Computed values

r2SCAN+rVV10 gives MnCsIO6 (P312, no. 149) a heat of formation of -1.29 eV/atom.

r2SCAN+rVV10 gives RbAsF6 (R-3, no. 148) (remark: without LO-TO splitting) an ω_max(Γ) of 679 cm-1.

PBE+D3(BJ) predicts that a two-dimensional crystal of Bi2Sb2SeSTe4 (Cm, no. 8) (layer count 1) has an energy of cleavage of 0.45 J m-2.

GGA-PBE gives ZnSiO3 (Ibam, no. 72) (under biaxial strain of +2% in the (100) plane) a calculated energy gap of 3.44 eV.

vdW-DF2 gives Al6Co2RhCu3 (Cmmm, no. 65) a heat of formation of -0.47 eV/atom.

HSE gives ScMg3PS3 (P4/mmm, no. 123) a calculated minimum direct band gap of 0.26 eV, a volumetric mass density of 2.83 g/cm³ and an E_compound − E_competing phases of 32 meV/atom.

HSEsol predicts that CdB2Te4 (I-4, no. 82) has a calculated minimum direct band gap of 2.01 eV, a volumetric mass density of 6.09 g/cm³ and an E_compound − E_competing phases of 207 meV/atom.

GGA-PBEsol predicts that Cd2AgPd (Fm-3m, no. 225) has a net spin moment of 0.00 μB per atom.

GGA-PBE gives Cu4Zr3Si6 (I4/mmm, no. 139) a volumetric mass density of 5.87 g/cm³, an E_compound − E_competing phases of -26 meV/atom, a cohesive energy of 5.15 eV/atom and a density of states at the Fermi level of 0.23 per eV per atom.

GGA-PBEsol gives Co3NSe (Fd-3m, no. 227) a calculated energy gap of 0.00 eV.

HSE06@PBE predicts that the (110) B2 KCl surface (10.9 Å slab) has a calculated energy gap of 5.44 eV. Measurements on bulk KCl (Fm-3m) find a band gap of 8.68 eV (from Wannier series limit, n=1 and 2 lines, optical exciton series).

r2SCAN+U predicts that Fe2O5As (C2/c, no. 15) has a largest altermagnetic band splitting of 0.36 eV and an avg. altermagnetic splitting ΔE_avg of 0.090 eV.